Crystal & Symmetry & Theory & Unit-cell volume [Å³] & Number of atoms in the cell & Volume per atom [Å³] \\
\hline
AgCuO4 & Amm2, No. 38 & PET-MAD-S 1.6 (machine-learned potential) & 127.1 & 12 & 10.59 \\